When intermetallic CuPt2CoAl4 [Cmmm, #65] is calculated with r2SCAN, the volume of the conventional unit cell (16 atoms) is 212.7 Å³ and the volume per atom is 13.29 Å³.
We ran PBEsol on NaBiS2 (sodium bismuth sulfide) [R-3m, #166] and found that its volume of the conventional unit cell (hexagonal axes) is 281.6 Å³, its number of atoms in the cell is 12 and its volume per atom is 23.47 Å³.
When TeSeO6 [Pnn2] is calculated with r2SCAN, the volume of the conventional unit cell (Z = 2) is 186.3 Å³.
When intermetallic Sr2CaHg3 [P-3m1, #164] is calculated with MACE-MPA-0 (machine-learned potential), the volume of the conventional unit cell is 187.0 Å³ and the number of atoms in the cell is 6.
When LiTlOsCl6 (lithium thallium osmium chloride) [P-31c, #163] is calculated with r²SCAN+rVV10, the volume of the conventional unit cell (18 atoms) is 471.4 Å³.
We ran r2SCAN on intermetallic Co4Ni [P2_13, #198] and found that its volume of the conventional unit cell is 218.0 Å³ and its number of formula units Z is 4.
When BaPb2P2 (barium lead phosphide) [P-3m1, #164] is calculated with PET-OMat-S (machine-learned potential), the volume of the conventional unit cell is 162.1 Å³, the number of formula units Z is 1 and the volume per atom is 32.41 Å³.
We ran HSE06 on Ag2InSnSb2 [R3m] and found that its volume of the conventional unit cell (hexagonal axes) is 464.6 Å³ and its number of formula units Z is 3.
When Mg2Hg4Se3S3 [P1, #1] is calculated with HSE06, the volume of the conventional unit cell (12 atoms) is 318.0 Å³.
We ran r²SCAN+rVV10 on AgTcCl6 (silver technetium chloride) [Pc, #7] and found that its volume of the conventional unit cell (Z = 2) is 382.9 Å³ and its volume per atom is 23.93 Å³.
When intermetallic IrPt3Rh4 [R-3m, #166] is calculated with HSE03, the volume of the conventional unit cell (hexagonal axes, Z = 3) is 340.8 Å³ and the volume per atom is 14.20 Å³.
We ran r2SCAN on SrMnIrAs2 [F222] and found that its volume of the conventional unit cell is 405.2 Å³ and its number of formula units Z is 4.